{"formula": "WC-type tungsten mononitride", "xc": "WC", "cell volume (Z = 1) [Å³]": 20.40}
{"formula": "RuPbPAs", "sg": "No. 156", "xc": "DFT-LDA", "cell volume [Å³]": 90.54, "number of atoms in the cell": 4}
{"formula": "AlPd3", "sg": "No. 139", "xc": "PET-OMAD-S (machine-learned potential)", "cell volume (Z = 2) [Å³]": 114.4}
{"formula": "cristobalite-type boron phosphate", "xc": "PET-OMat-S (machine-learned potential)", "cell volume (Z = 2) [Å³]": 132.0}
{"formula": "NbTi2Mo3N6", "sg": "P3m1", "xc": "DFT (r2SCAN)", "cell volume [Å³]": 119.5, "number of atoms in the cell": 12}
{"formula": "V2NbTaC3", "sg": "No. 160", "xc": "PET-MAD-S 1.6 (machine-learned potential)", "cell volume (hexagonal axes, Z = 3) [Å³]": 233.6}
{"formula": "Ti4CuPd", "sg": "No. 123", "xc": "MACE-MPA-0 (machine-learned potential)", "cell volume (6 atoms) [Å³]": 111.0}
{"formula": "SnHg2GeP4", "sg": "No. 82", "xc": "WC", "cell volume [Å³]": 379.9, "number of formula units Z": 2}
{"formula": "gallium dibromide (GaBr2)", "sg": "No. 164", "xc": "vdW-DF-cx", "cell volume [Å³]": 80.12, "number of atoms in the cell": 3}
{"formula": "Sn3Nb2S6Se4", "sg": "No. 8", "xc": "rVV10", "cell volume (30 atoms) [Å³]": 739.3}
{"formula": "GeSb2SeTe3", "sg": "No. 44", "xc": "PET-OMAD-S (machine-learned potential)", "cell volume (14 atoms) [Å³]": 418.2}
{"formula": "PdNiTe4", "sg": "P2/m", "xc": "HSE06+D3(BJ)", "cell volume [Å³]": 131.3, "number of atoms in the cell": 6, "volume per atom [Å³]": 21.89}
{"formula": "delta-titanium nitride", "xc": "DFT (r2SCAN)", "cell volume (Z = 4) [Å³]": 76.21, "volume per atom [Å³]": 9.526}
{"formula": "Be2CdSSe2", "sg": "Cmc21", "xc": "PET-MAD-S 1.6 (machine-learned potential)", "cell volume (Z = 4) [Å³]": 463.8}
{"formula": "lanthanum copper oxyselenide (LaCuOSe)", "sg": "No. 129", "xc": "DFT (r2SCAN)", "cell volume [Å³]": 144.9, "number of atoms in the cell": 8, "volume per atom [Å³]": 18.11}
{"formula": "ZnSrOTe", "sg": "No. 186", "xc": "r2SCAN+D3(BJ)-ATM", "cell volume (8 atoms) [Å³]": 185.0}
{"formula": "LiAg40Au15", "sg": "P1", "xc": "DFT (r2SCAN)", "cell volume [Å³]": 970.5, "number of formula units Z": 1}
{"formula": "UFrO3F", "sg": "No. 74", "xc": "r2SCAN+D4", "cell volume (24 atoms) [Å³]": 549.1, "volume per atom [Å³]": 22.88}
{"formula": "BaZnSi", "sg": "Pmmm", "xc": "DFT (r2SCAN)", "cell volume [Å³]": 160.7, "number of atoms in the cell": 6}
{"formula": "Sn2AuSrSi", "sg": "No. 107", "xc": "PET-OMat-S (machine-learned potential)", "cell volume [Å³]": 254.0, "number of atoms in the cell": 10, "volume per atom [Å³]": 25.40}
{"formula": "Sn7Ru3", "sg": "No. 229", "xc": "DFT (r2SCAN)", "cell volume [Å³]": 832.0, "number of atoms in the cell": 40}
{"formula": "Ba2Ca2SbBiS", "sg": "No. 107", "xc": "SOGGA", "cell volume [Å³]": 481.3, "number of formula units Z": 2}
{"formula": "Ga3Ta", "sg": "No. 139", "xc": "MACE-MPA-0 (machine-learned potential)", "cell volume [Å³]": 125.5, "number of atoms in the cell": 8}
{"formula": "Hg3Au", "sg": "No. 221", "xc": "revPBE+D3(BJ)", "cell volume (4 atoms) [Å³]": 83.09}
{"formula": "NiMg6Ge2H6", "sg": "No. 164", "xc": "DFT (r2SCAN)", "cell volume [Å³]": 192.9, "number of atoms in the cell": 15}
{"formula": "Cd2LaKTe2S2", "sg": "No. 164", "xc": "r2SCAN+rVV10", "cell volume (8 atoms) [Å³]": 256.3}
{"formula": "Nb2TaC3", "sg": "No. 71", "xc": "DFT (PBEsol)", "cell volume [Å³]": 131.9, "number of atoms in the cell": 12}
{"formula": "Zn2C", "sg": "No. 194", "xc": "PET-MAD-S 1.6 (machine-learned potential)", "cell volume [Å³]": 82.50, "number of atoms in the cell": 6}
{"formula": "Al3RhMg3Si2", "sg": "No. 189", "xc": "rVV10", "cell volume [Å³]": 156.2, "number of formula units Z": 1}
{"formula": "SnPbK2As2", "sg": "No. 156", "xc": "DFT (r2SCAN)", "cell volume [Å³]": 194.9, "number of formula units Z": 1}
{"formula": "Cd2Mg2S2SeTe", "sg": "No. 38", "xc": "DFT (r2SCAN)", "cell volume [Å³]": 435.7, "number of formula units Z": 2}
{"formula": "AlOsMn", "sg": "No. 129", "xc": "PET-OMat-S (machine-learned potential)", "cell volume [Å³]": 77.10, "number of atoms in the cell": 6}